Computed values

formula	symmetry	system	functional	remark	result
RuHo6O12	R-3	-	r²SCAN	4f moments left out; the magnetic order is undecided	highest magnetic moment on any atom 1.11 Bohr magnetons; magnetization 0.09 T; E(lowest non-FM order) − E(FM) 1 meV per magnetic atom
CoNi3Ra4S8	Amm2	-	r²SCAN	-	net magnetization 0.00 μB/atom
CdZnGe2As4	I-4	(101) surface	r²SCAN	-	E_surf 0.63 J m⁻²
PdNi3Ti2HfAs4	Pm	-	r²SCAN	-	mean net atomic charge of Hf from Bader analysis 1.63 e; mean net atomic charge of Ti from Bader analysis 1.45 e; mean net atomic charge of Ni from Bader analysis -0.16 e; mean net atomic charge of Pd from Bader analysis -0.47 e; mean net atomic charge of As from Bader analysis -0.90 e
amorphous Se53Ge36P11	-	-	r²SCAN+rVV10	a learned potential made the glass; this method failed its lab check; its conductivities tend to be low	Allen-Feldman thermal conductivity at 100 K 0.151 W/m·K; Allen-Feldman thermal conductivity at 150 K 0.162 W/m·K; Allen-Feldman thermal conductivity at 200 K 0.167 W/m·K; Allen-Feldman thermal conductivity at 250 K 0.169 W/m·K; Allen-Feldman thermal conductivity at 400 K 0.172 W/m·K; Allen-Feldman thermal conductivity at 500 K 0.173 W/m·K
In2Bi4S9	P-3c1	H interstitial (H_i)	DD-RSH-CAM	further charges may be stable	(+/-) charge transition level above the VBM 1.21 eV; (+/-) charge transition level below the CBM 0.03 eV
HfZrAs2Se2	Imm2	-	r²SCAN	-	Vzz at the Hf nucleus -8.14 ×10²¹ V/m²; asymmetry parameter of the electric field gradient at Hf 0.57; Hf quadrupolar coupling magnitude 663 MHz; highest NQR transition frequency for Hf 137 MHz; Vzz at the Zr nucleus -3.14 ×10²¹ V/m²; asymmetry parameter of the electric field gradient at Zr 0.43
PtLi2Sb	F-43m	-	r²SCAN	-	nearest-neighbour Li–Li distance 2.73 angstrom; nearest-neighbour Li–Pt distance 2.73 angstrom; nearest-neighbour Li–Sb distance 2.73 angstrom
Ge3Si3C2	Pm	+1.5% biaxial strain in the (001) plane, other dimensions held	r²SCAN	-	calculated band gap Eg 0.00 eV
Y3Si	R-3m	-	revTPSS	-	density of states within about 0.2 eV of the Fermi energy 1.762 states/eV per atom; ⟨vF⟩ 2.026 10⁵ m/s
P3N3Br3F3	Cmc21	-	r²SCAN+rVV10	-	rigidity modulus 6.3 GPa; Young's modulus (Y) 16.0 GPa; Poisson's ratio σ 0.26; theoretical density 3.03 g/cm^3; K 10.9 GPa; elastic anisotropy index Aᵁ 1.4
Np2RhCsS4	Cmcm	-	r²SCAN	-	magnetization 0.41 T; spin polarization ratio at the Fermi level 34 %